With DFT (r2SCAN), we obtain for Ca3CrN4 (Pmn2_1) (remark: elastically unstable) an elastic constant (C44) of 54.2 GPa, an elastic constant (C55) of 56.5 GPa and an elastic constant (C66) of -8.9 GPa.
With DFT (r2SCAN), we obtain for Sc4As3Te (P6_3/mmc) an elastic constant (C11) of 156 GPa, an elastic constant (C12) of 47.9 GPa, an elastic constant (C13) of 54.9 GPa, an elastic constant (C33) of 142 GPa and an elastic constant (C44) of 68.7 GPa.
With r2SCAN+rVV10 and r2SCAN, we obtain for BaSrTeSe (R3m) an elastic constant (C11) of 66.8 GPa, an elastic constant (C12) of 20.2 GPa, an elastic constant (C13) of 27.9 GPa, an elastic constant (C33) of 60.7 GPa, an elastic constant (C44) of 32.1 GPa and an elastic constant (C14) of 10.8 GPa.
Calculations on LaY3Cu4 (P4/mmm) with DFT (r2SCAN) yield an elastic constant (C11) of 114 GPa, an elastic constant (C12) of 47.7 GPa, an elastic constant (C13) of 46.9 GPa, an elastic constant (C33) of 115 GPa, an elastic constant (C44) of 29.6 GPa and an elastic constant (C66) of 32.6 GPa.